ScRhIn (P-62m) was studied in r2SCAN, where its reflectance (450 nm) equals 52 %, its reflectance (550 nm) equals 47 %, its reflectance (633 nm) equals 47 % and its reflectance (650 nm) equals 46 %. SbSCl (C2/m) was studied in r2SCAN+D3(BJ), where its density equals 4.103 g/cm³, its mean distance to the nearest neighbour equals 2.587 Å, its lattice constant a equals 11.82 Å, its lattice constant b equals 3.875 Å, its lattice constant c equals 8.334 Å and its β of the conventional cell equals 126.6 °. Within r2SCAN, ZnAlON (Pmc2_1) is found to have an electron effective mass of 0.30 electron masses. Within r2SCAN, yttrium chromium oxide (Y2Cr3O12) (Fddd) (remark: without LO-TO splitting) is found to have a highest zone-center phonon of 1024 cm⁻¹. Within r2SCAN, gallium vanadium oxide (GaVO4) (I-4) is found to have an elastic constant (C16) of -2.6 GPa. Within r2SCAN+SOC, hole carriers in cadmium antimonide (CdSb2) (I4_122) (remark: The undoped crystal's own electrons and holes change the coefficient by 10 μV/K or more up to 10¹⁸ per cm³ at 300 K, up to 10¹⁹ at 600 K and up to 10²⁰ at 900 K, and the second set's often at heavier doping and lower temperature too. Those values, of which some even have their sign reversed, hang on the gap, and on giving electrons and holes the same relaxation time. r2SCAN usually makes a gap too narrow. HSE06 gives these bands a gap of 0.34 eV) is found to have a highest power factor over relaxation time (300 K) of 25 ×10¹⁰ W/(m K² s), a highest power factor over relaxation time (600 K) of 60 ×10¹⁰ W/(m K² s) and a highest power factor over relaxation time (900 K) of 78 ×10¹⁰ W/(m K² s). An As substitutional on C in a sheet of CoC4N2H4Cl2 (1 in 8) was studied in r2SCAN+rVV10 (remark: doubtful), where its ionization energy equals 5.01 eV. A vanadium substitutional on Mg in ordered Mg0.75Zn0.25Te (P-43m) was studied in HSE06, where its transition level above valence band (+1/0) equals 0.96 eV, its transition level below conduction band (+1/0) equals 1.87 eV, its transition level above valence band (0/-1) equals 2.81 eV and its transition level below conduction band (0/-1) equals 0.01 eV. Within r2SCAN, Pt2CuAg intermetallic (R3m) is found to have a colour CIELAB (L*) of 83, a colour CIELAB (a*) of 1, a colour CIELAB (b*) of 5 and a colour CIELAB (C*) of 5. Within HSE06, cesium lanthanum copper selenide (CsLa2CuSe4) (Cmcm) is found to have a calculated band gap of 1.83 eV. The complex formed by a F substitutional on O and a vacancy on the Ge sublattice in rutile GeO2 was studied in HSE06 (remark: the host may rearrange around F_O–v_Ge(0); F_O–v_Ge can rearrange into a lower defect), where its metastable transition level above valence band (0/-1) equals 1.64 eV and its metastable transition level below conduction band (0/-1) equals 2.10 eV. Within r2SCAN+rVV10, YScO3 (001) (Pnma)/Fe (110) (Im-3m) (remark: this method missed its lab check) is found to have a static permittivity of the film along the normal of 23.9. I41md NbP(001) on I41md NbAs(001), fit 2 was studied in r2SCAN+rVV10, where its shortest distance across equals 2.67 Å. CaMgAu2Ga2 intermetallic (P-3m1) was studied in r2SCAN, where its interband ε2 (3 eV) equals 13 and its interband ε2 (5 eV) equals 5.3. Within r2SCAN, strontium ruthenium rhodium germanide (SrRuRhGe2) (I-4m2) is found to have an interband ε2 (0.5 eV) of 18, an interband ε2 (0.75 eV) of 12, an interband ε2 (1 eV) of 15, an interband ε2 (1.25 eV) of 17, an interband ε2 (1.5 eV) of 19 and an interband ε2 (2 eV) of 15. Within HSE06, V2Ni3 intermetallic (I4/mmm) is found to have a density of states within about 0.2 eV of the Fermi level of 0.593 states/eV per atom. VCrMn intermetallic (P4mm) was studied in r2SCAN, where its plasma frequency equals 3.24 eV, its rms Fermi velocity equals 3.32 ×10⁵ m/s, its resistivity times mean free path equals 19.6 ×10⁻¹⁶ Ω m², its lowest plasma frequency equals 2.65 eV, its highest plasma frequency equals 3.50 eV and its resistivity times mean free path along best axis equals 16.8 ×10⁻¹⁶ Ω m². Within r2SCAN+rVV10, C12H8O4 (C2/c) is found to have an energy above hull of 182 meV/atom, a cohesive energy of 5.46 eV/atom and a density of 1.65 g/cm³. Sc5Ni (C2/m) (at 4 GPa) was studied in PBEsol+DMFT, where its largest lasting moment of a d shell in the paramagnet equals 0.072 μB, its largest instantaneous moment of a d shell equals 1.022 μB and its mass enhancement of the quasiparticles equals 1.030. Within HSE06+SOC, mobile electrons in Ca2Ag3AsO6 (C2/m) is found to have a highest power factor over relaxation time (300 K) of 3.4 ×10¹⁰ W/(m K² s), a highest power factor over relaxation time (600 K) of 9.4 ×10¹⁰ W/(m K² s) and a highest power factor over relaxation time (900 K) of 17 ×10¹⁰ W/(m K² s). Within r2SCAN, plutonium platinum indium germanide (Pu3PtIn3Ge2) (P-62m) is found to have a field gradient Vzz (In) of -12.3 ×10²¹ V/m², a field gradient's asymmetry (In) of 0.21, a quadrupole coupling size (In) of 231 MHz, a highest NQR line (In) of 38.3 MHz, a field gradient Vzz (Ge) of -13.9 ×10²¹ V/m² and a field gradient's asymmetry (Ge) of 0.00. Within r2SCAN+U, Na3Np4O12 (R-3) is found to have a magnetic moment of 0.00 μB per atom. Within r2SCAN, MoCr2MnAl2 intermetallic (P4mm) is found to have a Curie Weiss temperature of -2410 K. Within PET-OMat-S (machine-learned potential), zirconium manganese oxide (ZrMnO4) (P2_1/c) is found to have a volume of 11.4 Å³ per atom. Within r2SCAN, PuAlSiH (P-6m2) is found to have an absorption of a small sphere in water (400 to 700 nm) of 10 μm²/μm³ and an absorption of a small sphere in water (700 to 1350 nm) of 4.4 μm²/μm³. CmHO (F-43m) was studied in r2SCAN, where its energy above hull equals 0.0 meV/atom, its cohesive energy equals 5.25 eV/atom, its density equals 10.73 g/cm³, its net moment equals 0.00 μB per formula unit and its formation energy with spin-orbit coupling equals -2.246 eV/atom. Mg3BN3 (P4/mmm) (at 600 K) was studied in r2SCAN, where its frequency below which heat is carried (50%) equals 157 cm-1 and its frequency below which heat is carried (90%) equals 353 cm-1. orthoferrite YbFeO3 was studied in HSE06, where its calculated band gap equals 3.66 eV. Experiment gives it an optical gap of 2.1 eV (orthorhombic). Within r2SCAN, Zr6Pt7Al16 intermetallic (Fm-3m) is found to have a wavelength (dip in reflectance) of 600 nm and a reflectance (dip in reflectance) of 46 %. Within r2SCAN, MnPtZn4 intermetallic (Cmmm) is found to have a sizes of spin moments (with spin-orbit coupling, Mn) of 3.92 μB. Within r2SCAN, Sc7GeS5 (Cmcm) is found to have a bulk modulus of 100 GPa. Hole carriers in bismuth gallium oxide (BiGaO3) (R3c) was studied in r2SCAN+SOC, where its highest power factor over relaxation time (300 K) equals 37 ×10¹⁰ W/(m K² s), its highest power factor over relaxation time (600 K) equals 59 ×10¹⁰ W/(m K² s) and its highest power factor over relaxation time (900 K) equals 62 ×10¹⁰ W/(m K² s).